First-principles data

## amorphous Zr-Ta-Hf-Si-O (cation ratio Zr:Ta:Hf:Si = 43:37:13:7)
r2SCAN+rVV10 results
remark: a learned potential made the glass; this method failed its lab check; its conductivities tend to be low
kAF (T = 600 K): 0.953 W/m·K

## Cs2RbVCl6 in No. 225
r2SCAN+U+rVV10 results
electric field gradient Vzz at Cl: 8.10 ×10²¹ V/m²
Cl quadrupolar asymmetry parameter ηQ: 0.23
absolute value of eQV_zz/h at the chlorine nucleus: 16.0 MHz
highest NQR transition frequency for Cl: 8.07 MHz

## MnSb2Te4 in No. 12, (001) face, top layer Te, then Sb, from the bulk band edges
r2SCAN+rVV10 results
surface ionization potential: 4.57 eV

## Pm-3m ScPd3(100) on Pnma Sb2Se3(100)
r2SCAN+rVV10 with HSE06 band edges results
remark: this method failed a lab check: a barrier's change between two metals on one substrate
Schottky barrier height for electrons: 0.00 eV
Schottky barrier height for holes: 1.34 eV

## Ba6IrAu in No. 12
r2SCAN+rVV10 results
shear elastic modulus: 7.6 GPa
E: 19.0 GPa
Poisson's ratio σ: 0.25
density ρ: 5.05 g/cm^3
bulk modulus (K): 11.8 GPa
universal anisotropy index (5G_V/GR + KV/KR − 6): 0.91

## Er5Si4 in No. 14
r²SCAN results
density of states at the Fermi level: 0.44 per eV per atom

## Rh5PdAl4 in No. 123
r²SCAN results
perceptual lightness L*: 79
a*: 3
b* (CIELAB color): 4
C*ab: 5

## BaBr2(001) [Pnma]/AcBr3(10-10) [P6_3/m] junction
r2SCAN+rVV10 results
interface separation energy: 0.385 J/m²
shortest interatomic distance across the interface: 3.37 Å
dipole-induced potential shift at the interface: -0.535 eV